DFT results

## CaF2-type CoSi₂
r2SCAN results
r2SCAN full-QHA average linear CTE at room temperature: 8.5 ppm/°C
fraction of the positive contribution to thermal expansion canceled by modes with negative Grüneisen parameters at room temperature (r2SCAN): 0.00 %
lab value: linear thermal expansion coefficient 10.14 10⁻⁶/K